Simulation summary

r2SCAN predicts that Y3RhIr2In3 (P-62m) has a shear modulus of 37.9 GPa, a Young modulus of 102 GPa, a Poisson ratio of 0.35, a density ρ of 9.59 g/cm³, a bulk modulus of 115 GPa and a universal elastic anisotropy index of 0.36.
r2SCAN gives Sr3N2 (P-3m1) a shear modulus of 11 GPa and a Young modulus of 28 GPa.
r2SCAN predicts that Sc3Co2RuSn3 (P-62m) has a shear modulus of 55.0 GPa, a Young modulus of 141 GPa, a Poisson ratio of 0.28, a density ρ of 7.27 g/cm³, a bulk modulus of 104 GPa and a universal elastic anisotropy index of 0.33.
r2SCAN gives Cu2FeInSe4 (I-42m) a shear modulus of 22.2 GPa, a Young modulus of 59.9 GPa, a Poisson ratio of 0.35, a density ρ of 5.57 g/cm³, a bulk modulus of 66.5 GPa and a universal elastic anisotropy index of 0.75.
r2SCAN predicts that MgCuIn (P-62m) has a shear modulus of 33.3 GPa, a Young modulus of 86.4 GPa, a Poisson ratio of 0.30, a density ρ of 6.20 g/cm³, a bulk modulus of 69.7 GPa and a universal elastic anisotropy index of 0.49.
r2SCAN+rVV10 gives Ag2ZnSiTeS3 (Cm) a shear modulus of 19 GPa and a Young modulus of 51 GPa.
r2SCAN gives Cu9GaAl2 (P4/mmm) a shear modulus of 45.5 GPa, a Young modulus of 124 GPa, a Poisson ratio of 0.36, a density ρ of 7.96 g/cm³, a bulk modulus of 150 GPa and a universal elastic anisotropy index of 6.1.
r2SCAN gives V6Mo (R-3) a shear modulus of 45.7 GPa, a Young modulus of 128 GPa, a Poisson ratio of 0.40, a density ρ of 7.02 g/cm³, a bulk modulus of 205 GPa and a universal elastic anisotropy index of 1.3.
r2SCAN predicts that ScAl2Si (P4/mmm) has a shear modulus of 50 GPa and a Young modulus of 128 GPa.
r2SCAN predicts that CuF2·2H2O (Pna21) has a shear modulus of 17 GPa and a Young modulus of 42 GPa.
r2SCAN predicts that Mn4Al5Si3 (Cm) has a shear modulus of 138 GPa and a Young modulus of 326 GPa.
r2SCAN gives CaCr6Ge6 (Amm2) a shear modulus of 77.7 GPa, a Young modulus of 179 GPa, a Poisson ratio of 0.15, a density ρ of 6.28 g/cm³, a bulk modulus of 82.2 GPa and a universal elastic anisotropy index of 0.20.